{"compound": "AuCr2HS4", "space_group": "P-6m2", "method": "DFT (r2SCAN)", "unit cell volume (8 atoms) [Å³]": 140.6}
{"compound": "SrBi₂O₆", "space_group": "P-31m, no. 162", "method": "DFT (r2SCAN)", "unit cell volume (Z = 1) [Å³]": 144.3, "volume per atom [Å³]": 16.03}
{"compound": "HgNO3I", "space_group": "Pnma", "method": "MACE-MPA-0+D3(BJ) (machine-learned potential)", "unit cell volume [Å³]": 476.1, "number of formula units Z": 4}
{"compound": "TiTaSi₄", "space_group": "F222, no. 22", "method": "SevenNet-l3i5 (machine-learned potential)", "unit cell volume (24 atoms) [Å³]": 348.2}
{"compound": "Sc2Hf2Pd9Pt3", "space_group": "Fmm2", "method": "DFT (r2SCAN)", "unit cell volume [Å³]": 1010, "number of formula units Z": 4, "volume per atom [Å³]": 15.79}
{"compound": "WMo₂O₈", "space_group": "P-3m1, no. 164", "method": "r2SCAN+rVV10", "unit cell volume (11 atoms) [Å³]": 165.7, "volume per atom [Å³]": 15.06}
{"compound": "Sn₅S₂SeTe₂", "space_group": "R-3m, no. 166", "method": "SevenNet-0 (machine-learned potential)", "unit cell volume (hexagonal axes, 30 atoms) [Å³]": 851.8}
{"compound": "Ta₆VFe", "space_group": "Cmmm, no. 65", "method": "PET-OMat-S (machine-learned potential)", "unit cell volume (Z = 2) [Å³]": 267.3, "volume per atom [Å³]": 16.71}